Computed values

Compound & Space group & Functional & Result \\
\hline
Ti$_{2}$MoCo & #123 & DFT-r2SCAN & V$_{zz}$ at the Ti nucleus 1.34 ×10²¹ V/m²; η$_{Q}$(Ti) 0.09; modulus of the titanium nuclear quadrupole coupling e²Qq/h 8.01 MHz; highest ν$_{NQR}$(Ti) 1.71 MHz; V$_{zz}$ at the Mo nucleus -4.55 ×10²¹ V/m²; η$_{Q}$(Mo) 0.00 \\
MnFe$_{2}$GaN & #12 & DFT-r2SCAN & V$_{zz}$ at the Ga nucleus -2.11 ×10²¹ V/m²; η$_{Q}$(Ga) 0.97; modulus of the gallium nuclear quadrupole coupling e²Qq/h 8.74 MHz; highest ν$_{NQR}$(Ga) 5.01 MHz; V$_{zz}$ at the N nucleus -0.83 ×10²¹ V/m²; η$_{Q}$(N) 0.93 \\
Li$_{4}$Mn$_{3}$Sb(PO$_{4}$)$_{4}$ & #1 & r²SCAN+U & V$_{zz}$ at the Sb nucleus -57.9 ×10²¹ V/m²; η$_{Q}$(Sb) 0.51; modulus of the antimony nuclear quadrupole coupling e²Qq/h 761 MHz; highest ν$_{NQR}$(Sb) 218 MHz \\
CsCuCdF6 & Imma & DFT-r2SCAN & V$_{zz}$ at the Cs nucleus -1.04 ×10²¹ V/m²; η$_{Q}$(Cs) 0.68; modulus of the cesium nuclear quadrupole coupling e²Qq/h 0.086 MHz; highest ν$_{NQR}$(Cs) 0.017 MHz; V$_{zz}$ at the Cu nucleus 4.97 ×10²¹ V/m²; η$_{Q}$(Cu) 0.01 \\
Tl$_{8}$HfMo$_{6}$O$_{24}$ & #12 & DFT-r2SCAN & V$_{zz}$ at the Hf nucleus 9.32 ×10²¹ V/m²; η$_{Q}$(Hf) 0.86; modulus of the hafnium nuclear quadrupole coupling e²Qq/h 759 MHz; highest ν$_{NQR}$(Hf) 150 MHz \\
AgGaSnSe$_{4}$ & #82 & r²SCAN+rVV10 & V$_{zz}$ at the Ag nucleus 2.53 ×10²¹ V/m²; η$_{Q}$(Ag) 0.00; V$_{zz}$ at the Ga nucleus -0.78 ×10²¹ V/m²; η$_{Q}$(Ga) 0.00; modulus of the gallium nuclear quadrupole coupling e²Qq/h 3.24 MHz; highest ν$_{NQR}$(Ga) 1.62 MHz \\
BaLaIr & #164 & r²SCAN+rVV10 & V$_{zz}$ at the Ba nucleus 2.79 ×10²¹ V/m²; η$_{Q}$(Ba) 0.00; modulus of the barium nuclear quadrupole coupling e²Qq/h 15.9 MHz; highest ν$_{NQR}$(Ba) 7.95 MHz; η$_{Q}$(La) 0.00 \\
C$_{6}$H$_{10}$Cl$_{6}$N$_{4}$Sn & #14 & r²SCAN+rVV10 & V$_{zz}$ at the Sn nucleus 2.80 ×10²¹ V/m²; η$_{Q}$(Sn) 0.28 \\
CaNi$_{6}$Ga$_{4}$ & #187 & DFT-r2SCAN & V$_{zz}$ at the Ca nucleus -1.20 ×10²¹ V/m²; η$_{Q}$(Ca) 0.00; modulus of the calcium nuclear quadrupole coupling e²Qq/h 1.18 MHz; highest ν$_{NQR}$(Ca) 0.253 MHz \\
Pt$_{5}$GaBi & #123 & DFT-r2SCAN & V$_{zz}$ at the Ga nucleus -1.52 ×10²¹ V/m²; η$_{Q}$(Ga) 0.00; modulus of the gallium nuclear quadrupole coupling e²Qq/h 6.27 MHz; highest ν$_{NQR}$(Ga) 3.14 MHz; V$_{zz}$ at the Bi nucleus -9.83 ×10²¹ V/m²; η$_{Q}$(Bi) 0.00 \\
ScAl$_{2}$F$_{9}$ & #164 & DFT-r2SCAN & V$_{zz}$ at the Sc nucleus -1.42 ×10²¹ V/m²; η$_{Q}$(Sc) 0.00; modulus of the scandium nuclear quadrupole coupling e²Qq/h 7.57 MHz; highest ν$_{NQR}$(Sc) 1.62 MHz; V$_{zz}$ at the Al nucleus 0.137 ×10²¹ V/m²; η$_{Q}$(Al) 0.00 \\
HfTiAuN & #63 & DFT-r2SCAN & V$_{zz}$ at the Ti nucleus 0.91 ×10²¹ V/m²; η$_{Q}$(Ti) 0.03 \\
RbZnUTe$_{3}$ & #11 & r²SCAN+rVV10 & V$_{zz}$ at the Rb nucleus -1.54 ×10²¹ V/m²; η$_{Q}$(Rb) 0.89; modulus of the rubidium nuclear quadrupole coupling e²Qq/h 4.97 MHz; highest ν$_{NQR}$(Rb) 2.80 MHz; V$_{zz}$ at the Zn nucleus -1.86 ×10²¹ V/m²; η$_{Q}$(Zn) 0.06 \\
CaCuMg$_{30}$O$_{32}$ & #123 & r²SCAN+U & V$_{zz}$ at the Ca nucleus 2.33 ×10²¹ V/m²; η$_{Q}$(Ca) 0.00; modulus of the calcium nuclear quadrupole coupling e²Qq/h 2.30 MHz; highest ν$_{NQR}$(Ca) 0.493 MHz; V$_{zz}$ at the Cu nucleus 22.2 ×10²¹ V/m²; η$_{Q}$(Cu) 0.00 \\
Ba$_{2}$FeSbS$_{5}$ & #62 & r²SCAN+rVV10 & V$_{zz}$ at the Sb nucleus -21.6 ×10²¹ V/m²; η$_{Q}$(Sb) 0.35; modulus of the antimony nuclear quadrupole coupling e²Qq/h 283 MHz; highest ν$_{NQR}$(Sb) 83.1 MHz \\
ε-Ag3Sn & Pmmn & DFT-r2SCAN & V$_{zz}$ at the Sn nucleus 0.99 ×10²¹ V/m²; η$_{Q}$(Sn) 0.28 \\
ordered CdI$_{1.5}$Br$_{0.5}$ & #25 & r²SCAN+rVV10 & V$_{zz}$ at the Br nucleus -24.7 ×10²¹ V/m²; η$_{Q}$(Br) 0.86; modulus of the bromine nuclear quadrupole coupling e²Qq/h 184 MHz; highest ν$_{NQR}$(Br) 103 MHz \\
Ba$_{2}$YSb$_{2}$ & #72 & r²SCAN+rVV10 & V$_{zz}$ at the Ba nucleus -5.96 ×10²¹ V/m²; η$_{Q}$(Ba) 0.66; modulus of the barium nuclear quadrupole coupling e²Qq/h 34.0 MHz; highest ν$_{NQR}$(Ba) 18.2 MHz; V$_{zz}$ at the Y nucleus -7.25 ×10²¹ V/m²; η$_{Q}$(Y) 0.88 \\
Sr$_{2}$Au$_{9}$Al$_{3}$ & #15 & DFT-r2SCAN & V$_{zz}$ at the Sr nucleus -1.70 ×10²¹ V/m²; η$_{Q}$(Sr) 0.19; modulus of the strontium nuclear quadrupole coupling e²Qq/h 12.6 MHz; highest ν$_{NQR}$(Sr) 2.09 MHz \\
C$_{24}$H$_{18}$Cl$_{4}$N$_{2}$O$_{8}$ & #2 & r²SCAN+rVV10 & V$_{zz}$ at the N nucleus 1.90 ×10²¹ V/m²; η$_{Q}$(N) 0.99; modulus of the nitrogen nuclear quadrupole coupling e²Qq/h 0.940 MHz; highest ν$_{NQR}$(N) 0.937 MHz \\
Sc$_{6}$CuAs$_{2}$ & #189 & DFT-r2SCAN & V$_{zz}$ at the Cu nucleus 2.54 ×10²¹ V/m²; η$_{Q}$(Cu) 0.00; modulus of the copper nuclear quadrupole coupling e²Qq/h 13.5 MHz; highest ν$_{NQR}$(Cu) 6.75 MHz; V$_{zz}$ at the As nucleus 0.10 ×10²¹ V/m²; η$_{Q}$(As) 0.00 \\
TlAg2RhF8 & P2/m & DFT-r2SCAN & V$_{zz}$ at the Tl nucleus 31.4 ×10²¹ V/m²; η$_{Q}$(Tl) 0.69; V$_{zz}$ at the Ag nucleus -4.46 ×10²¹ V/m²; η$_{Q}$(Ag) 0.88; V$_{zz}$ at the Rh nucleus -10.5 ×10²¹ V/m²; η$_{Q}$(Rh) 0.40 \\
ScPd$_{2}$In$_{2}$ & #164 & DFT-r2SCAN & V$_{zz}$ at the Sc nucleus 6.83 ×10²¹ V/m²; η$_{Q}$(Sc) 0.00; modulus of the scandium nuclear quadrupole coupling e²Qq/h 36.3 MHz; highest ν$_{NQR}$(Sc) 7.78 MHz; V$_{zz}$ at the Pd nucleus -2.51 ×10²¹ V/m²; η$_{Q}$(Pd) 0.00 \\
LiGa(SeO$_{3}$)$_{2}$ & #122 & DFT-r2SCAN & V$_{zz}$ at the Li nucleus 0.139 ×10²¹ V/m²; η$_{Q}$(Li) 0.17; modulus of the lithium nuclear quadrupole coupling e²Qq/h 0.135 MHz; highest ν$_{NQR}$(Li) 0.068 MHz; V$_{zz}$ at the Ga nucleus -1.04 ×10²¹ V/m²; η$_{Q}$(Ga) 0.59 \\